Computed values

[r²SCAN+rVV10] Tl3CePm2S6 (C2/m, no. 12): nearest-neighbour Pm–S distance = 2.83 Å, nearest-neighbour Ce–S distance = 2.85 Å, nearest-neighbour Tl–S distance = 3.22 Å
[r²SCAN] TlWAsO6 (Ima2): nearest-neighbour W–O distance = 1.78 Å, nearest-neighbour As–O distance = 1.82 Å, nearest-neighbour Tl–O distance = 2.78 Å
[r²SCAN] RbBa2TaO5 (Immm): nearest-neighbour Ta–O distance = 2.00 Å, nearest-neighbour Ba–O distance = 2.65 Å, nearest-neighbour Rb–O distance = 3.15 Å
[r²SCAN+rVV10] Ba2YGeTe5 (Cmc2_1, no. 36): nearest-neighbour Ge–Te distance = 2.62 Å, nearest-neighbour Y–Te distance = 2.98 Å, nearest-neighbour Ba–Te distance = 3.46 Å
[r²SCAN] ScAu2Ga (P63/mmc): nearest-neighbour Au–Ga distance = 2.67 Å, nearest-neighbour Sc–Au distance = 2.91 Å
[r²SCAN] trinickel tetrasulfide (C2/m, no. 12): nearest-neighbour Ni–S distance = 2.27 Å
[r²SCAN] Ca2MgPd2 (P4/mbm, no. 127): nearest-neighbour Pd–Pd distance = 2.82 Å, nearest-neighbour Mg–Pd distance = 2.90 Å, nearest-neighbour Ca–Pd distance = 2.94 Å
[r²SCAN] RuBe2 (P6_3/mmc, no. 194): nearest-neighbour Be–Be distance = 2.13 Å, nearest-neighbour Ru–Be distance = 2.51 Å
[r²SCAN+rVV10] Li2ScNpCl8 (P2/m, no. 10): nearest-neighbour Sc–Cl distance = 2.47 Å, nearest-neighbour Li–Cl distance = 2.58 Å, nearest-neighbour Np–Cl distance = 2.68 Å
[r²SCAN] Ta2MnRu5B2 (P4/mbm, no. 127): nearest-neighbour Ru–B distance = 2.16 Å, nearest-neighbour Mn–Ru distance = 2.57 Å, nearest-neighbour Ta–B distance = 2.59 Å
[r²SCAN+rVV10] NaCaCl3 (R-3): nearest-neighbour Ca–Cl distance = 2.70 Å, nearest-neighbour Na–Cl distance = 2.74 Å
[r²SCAN] Cs2KRuOF5 (I4mm): nearest-neighbour Ru–O distance = 1.77 Å, nearest-neighbour Ru–F distance = 2.01 Å, nearest-neighbour K–F distance = 2.56 Å, nearest-neighbour Cs–F distance = 3.21 Å